DFT results

| crystal | space group | expt. | method | remark | result |
|---|---|---|---|---|---|
| AgSrBa3 | P21/m | - | r²SCAN | - | distance to the convex hull 47 meV atom⁻¹; E_coh per atom 2.23 eV per atom; ρ_calc 3.74 g/cm^3 |
| cubic BiRb3 | - | density = 4.27 g/cm³ (cubic, X-ray density) | r²SCAN+rVV10 | - | distance to the convex hull 0.0 meV atom⁻¹; E_coh per atom 1.74 eV per atom; ρ_calc 4.40 g/cm^3; spin-orbit-corrected formation energy per atom -0.468 eV per atom |
| AlInF6 | P-31c | - | r²SCAN | - | distance to the convex hull 10 meV atom⁻¹; E_coh per atom 4.74 eV per atom; ρ_calc 4.42 g/cm^3 |
| KCuCo3O8 | C2/m | - | r²SCAN+U | One compound that might be among its lowest competing phases, Cu5Co19O32 (structure by analogy, space group R3m, with 56 atoms in its primitive cell), went uncalculated, so the energy above the hull may be too low | distance to the convex hull 68 meV atom⁻¹ |
| Np2CaCl8 | C2/m | - | r²SCAN+rVV10 | - | distance to the convex hull 51 meV atom⁻¹; E_coh per atom 4.61 eV per atom; ρ_calc 4.57 g/cm^3; spin-orbit-corrected formation energy per atom -2.512 eV per atom |
| Pd2RbS3 | R-3m | - | r²SCAN | - | distance to the convex hull 0.0 meV atom⁻¹; E_coh per atom 3.70 eV per atom; ρ_calc 4.54 g/cm^3 |
| C3S8 | P-1 | - | r²SCAN+rVV10 | - | distance to the convex hull 226 meV atom⁻¹; E_coh per atom 4.11 eV per atom; ρ_calc 2.17 g/cm^3 |
| Ra2PtH4 | I4/mmm | - | r²SCAN | - | distance to the convex hull 0.0 meV atom⁻¹; E_coh per atom 3.18 eV per atom; ρ_calc 8.11 g/cm^3; spin-orbit-corrected formation energy per atom -0.603 eV per atom |
| NiK2O2 | I4/mmm | - | r²SCAN+U | - | distance to the convex hull 0.0 meV atom⁻¹; ρ_calc 2.85 g/cm^3 |
| MnBaF5 | P212121 | - | r²SCAN+U | - | distance to the convex hull 0.0 meV atom⁻¹; ρ_calc 4.79 g/cm^3 |
| ZnBiO2I | P21/m | - | r²SCAN+rVV10 | - | distance to the convex hull 79 meV atom⁻¹; E_coh per atom 3.52 eV per atom; ρ_calc 6.84 g/cm^3; spin-orbit-corrected formation energy per atom -1.157 eV per atom |
| PuCs4F7 | C2/m | - | r²SCAN+U | - | distance to the convex hull 74 meV atom⁻¹; ρ_calc 4.69 g/cm^3 |
| InTlLi2Cl6 | R-3 | - | r²SCAN+rVV10 | - | distance to the convex hull 20 meV atom⁻¹; E_coh per atom 3.28 eV per atom; ρ_calc 3.43 g/cm^3; spin-orbit-corrected formation energy per atom -1.653 eV per atom |
| Zn2TeO3Br2 | Pccn | density = 4.725 g/cm³ (orthorhombic, single crystal, calculated from X-ray cell) | r²SCAN+rVV10 | - | distance to the convex hull 0.0 meV atom⁻¹; E_coh per atom 3.43 eV per atom; ρ_calc 4.84 g/cm^3; spin-orbit-corrected formation energy per atom -1.249 eV per atom |
| Sn3MnK2O8 | R3m | - | r²SCAN+U | - | distance to the convex hull 29 meV atom⁻¹; ρ_calc 4.48 g/cm^3; spin-orbit-corrected formation energy per atom -1.938 eV per atom |
| La2MoO4(SeO3)2 | P-1 | - | r²SCAN | - | distance to the convex hull 0.0 meV atom⁻¹; E_coh per atom 5.44 eV per atom; ρ_calc 5.01 g/cm^3 |